DFT results

## Sr2RhO4 (#139)
LAK results
total spin moment: 1.04 μB/formula unit

## Cs2NaPrI6 (Fm-3m)
r2SCAN+rVV10 results
remark: 4f moments left out
total spin moment: 0.00 μB/formula unit

## α′-Ga2S3 (#9)
HSE06 results
total spin moment: 0.00 μB/formula unit

## Zr4RuCu (#97)
PBEsol results
total spin moment: 0.00 μB/formula unit

## PbGe7O16 (#71)
r²SCAN results
total spin moment: 0.00 μB/formula unit

## Rh2TlIn (Fm-3m)
r²SCAN results
total spin moment: 0.00 μB/formula unit

## NdPt3B (#99)
r²SCAN results
remark: 4f moments left out
total spin moment: 0.00 μB/formula unit

## Ba2Mg5Pb3 (#115)
r²SCAN results
total spin moment: 0.00 μB/formula unit

## CsHfReN4 (#166)
r²SCAN results
total spin moment: 0.00 μB/formula unit

## MgRu2Si (#225)
r²SCAN results
total spin moment: 0.00 μB/formula unit

## Zr5Cu4Zn (#123)
r²SCAN results
total spin moment: 2.92 μB/formula unit

## LiYZnN2 (#156)
r²SCAN results
total spin moment: 0.00 μB/formula unit